First-principles data

According to HSE06 + SOC, conduction-band electrons in Ba1 O6 Te1 Zr1 (P-31c) has a (S²σ/τ)_max at T = 300 K of 6.0 ×10¹⁰ W/(m K² s), a (S²σ/τ)_max at T = 600 K of 16 ×10¹⁰ W/(m K² s) and a (S²σ/τ)_max at T = 900 K of 24 ×10¹⁰ W/(m K² s).
At the DFT (r2SCAN) level, CaP6N12H4 (Cmce) shows a Raman shift of the strongest line of 3407 cm^-1, an integrated intensity of the strongest Raman line as a percentage of the total of 20, a differential Raman cross section per unit volume of the strongest line of 100 ×10⁻⁹ per cm per sr, a total Raman efficiency S<sub>tot</sub> of 510 ×10⁻⁹ per cm per sr and an isotropic average of the electronic dielectric tensor of 3.70.
According to DFT (r2SCAN), Ce1 Rh1 Sn1 (P-62m) has a Ce 5d PDOS at E<sub>F</sub> (states/eV/Ce atom) of 0.43, a Ce 4f PDOS at E<sub>F</sub> (states/eV/Ce atom) of 3.19, a Rh 4d PDOS at E<sub>F</sub> (states/eV/Rh atom) of 0.26, a Sn 5s PDOS at E<sub>F</sub> (states/eV/Sn atom) of 0.012 and a Sn 5p PDOS at E<sub>F</sub> (states/eV/Sn atom) of 0.29.
At the DFT (r2SCAN) level, Au1 Hg3 Mg4 (P4/mmm) shows a magnetization M of 0.00 μB per atom.
At the DFT (r2SCAN) level, Ag2 Au2 Zn7 (Imm2) shows a real part of the dielectric function at 633 nm of -13 and an ε<sub>2</sub> at 633 nm of 24.
At the SevenNet-l3i5 (machine-learned potential) level, InCu2Sb (Pmmm) (remark: doubtful: it relaxed to a cell whose proportions differ from the given one's by over 8%) shows an enthalpy of formation of 0.16 eV/atom.
According to DFT (r2SCAN), B2 Ni1 Ru1 Sr1 (I-4m2) has an enthalpy of formation of -0.42 eV/atom.
According to AMSET without the carriers' screening of phonons (r2SCAN's bands fitted to HSE06's, with spin-orbit coupling), TlYTe2 (R-3m) (temperature: 600, bands: hse06, carriers: holes, doping: 19) has a S (AMSET, p = 10¹⁹ cm⁻³, T = 600 K) of 190 μV/K, a p-type PF_max (AMSET, 600 K) of 3.1 μW/(cm K²), an AMSET best-axis power factor S²σ at optimal hole doping at 600 K of 3.8 μW/(cm K²), a p-type power factor anisotropy at 600 K (AMSET, best-axis peak over worst-axis value at the same doping) of 1.3 and a dimensionless figure of merit at 600 K, optimized over hole concentration, for an assumed phonon thermal conductivity of 0.16.
At the DFT (r2SCAN) level, Mg3 N4 Si1 Sr1 (I4<sub>1</sub>/a) shows an elastic tensor component C<sub>16</sub> of -8.0 GPa.
At the DFT (r2SCAN) level, Li3Cu4SnO8 (C2/m) shows a Cu 3d PDOS at E<sub>F</sub> (states/eV/Cu atom) of 0.18, a Sn 5s PDOS at E<sub>F</sub> (states/eV/Sn atom) of 0.00, a Sn 5p PDOS at E<sub>F</sub> (states/eV/Sn atom) of 0.004 and an O 2p PDOS at E<sub>F</sub> (states/eV/O atom) of 0.13.
At the DFT (r2SCAN) level, a neutral Fe vacancy defect (VFe) in Fe8 Mn1 (I4/mmm) (Wyckoff site 8h, x = 0.33, y = 0.33, z = 0, iron-rich growth) shows a formation energy before geometry optimization of 1.97 eV and a ΔM<sub>tot</sub> of -2.4 μ_B.
At the r2SCAN+rVV10 level, C<sub>6</sub>H<sub>4</sub>KN<sub>3</sub>O<sub>3</sub>S (P2<sub>1</sub>2<sub>1</sub>2<sub>1</sub>) shows an elastic tensor component C<sub>11</sub> of 37.7 GPa, an elastic tensor component C<sub>12</sub> of 13.1 GPa, an elastic tensor component C<sub>13</sub> of 17.3 GPa, an elastic tensor component C<sub>22</sub> of 31.3 GPa, an elastic tensor component C<sub>23</sub> of 8.7 GPa and an elastic tensor component C<sub>33</sub> of 47.3 GPa.
At the DFT (r2SCAN) level, Pd12AgAl3 (P4/mmm) shows a per-atom electron population of the occupied Pd(4d) states of 9.3, a mean energy of the filled palladium 4d states measured from the Fermi level of -2.73 eV, a per-atom electron population of the occupied Ag(4d) states of 9.8, a mean energy of the filled silver 4d states measured from the Fermi level of -4.49 eV, a per-atom electron population of the occupied Al(3p) states of 1.9 and a mean energy of the filled aluminum 3p states measured from the Fermi level of -3.94 eV.
According to DFT (r2SCAN), CaNiAl3 (Pnma) has a Ca 3d PDOS at E<sub>F</sub> (states/eV/Ca atom) of 0.29, a Ni 3d PDOS at E<sub>F</sub> (states/eV/Ni atom) of 0.26 and an Al 3p PDOS at E<sub>F</sub> (states/eV/Al atom) of 0.27.
According to DFT (r2SCAN), Au4 Ca1 Cu1 Zn2 (R-3m) has a first-neighbor distance r(Cu–Au) of 2.58 Å, a first-neighbor distance r(Au–Zn) of 2.63 Å and a first-neighbor distance r(Ca–Au) of 3.08 Å.
At the DFT (r2SCAN) level, Na2ZnSi2O6 (Fdd2) (remark: without LO-TO splitting) shows a maximum zone-center phonon frequency (no LO-TO splitting) of 1076 cm^-1.
According to rVV10, C7H3F2As (P21/m) (at 2 GPa) has an electron band mass of 2.03 m_e.
According to hybrid DFT (HSE06), holes in the valence band of As1 Nd1 Pd1 (P6<sub>3</sub>/mmc) has a (S²σ/τ)_max at T = 300 K of 1.5 ×10¹⁰ W/(m K² s), a (S²σ/τ)_max at T = 600 K of 4.4 ×10¹⁰ W/(m K² s) and a (S²σ/τ)_max at T = 900 K of 7.2 ×10¹⁰ W/(m K² s).
At the r2SCAN+U level, F6 Mg1 O2 V2 (C2) shows a T<sub>Curie</sub> of 44 K, a MFA critical temperature T<sub>c</sub> of 174 K, a paramagnetic Curie–Weiss temperature of 174 K and a magnon energy bandwidth of 166 meV.
According to DFT (r2SCAN), Ba2 Cr1 Pa1 S6 (P2<sub>1</sub>/c) has a Bader partial charge averaged over Ba sites of 1.54 e, a Bader partial charge averaged over Cr sites of 1.45 e, a Bader partial charge averaged over Pa sites of 2.29 e and a Bader partial charge averaged over S sites of -1.14 e.
At the r2SCAN+U level, As1 Cd1 Co1 H1 O5 (Pnma) shows a first-neighbor distance r(H–O) of 0.98 Å, a first-neighbor distance r(As–O) of 1.69 Å, a first-neighbor distance r(Co–O) of 1.99 Å and a first-neighbor distance r(Cd–O) of 2.16 Å.
According to r2SCAN+rVV10, Ge2 Sb1 Sr2 (P4/mbm) has a per-atom electron population of the occupied Ge(4s) states of 1.6, a mean energy of the filled germanium 4s states measured from the Fermi level of -8.09 eV, a per-atom electron population of the occupied Ge(4p) states of 3.3, a mean energy of the filled germanium 4p states measured from the Fermi level of -2.11 eV, a per-atom electron population of the occupied Sb(5s) states of 1.8 and a mean energy of the filled antimony 5s states measured from the Fermi level of -9.13 eV.
At the r2SCAN+rVV10 level, Ba1 Li2 Mg2 Si2 (R-3m) shows an enthalpy of formation of -0.37 eV/atom.
At the r2SCAN+rVV10 level, Ag1 La1 S3 Sr1 (P2<sub>1</sub>/m) (at 300 kelvin) shows a third-order anharmonic force in classically sampled thermal configurations as a percent of the harmonic force of 19, a percentage share of four-phonon interactions in the scattering of heat-conducting phonons of 15 and a percentage contribution of tunneling to thermal conductivity of 17.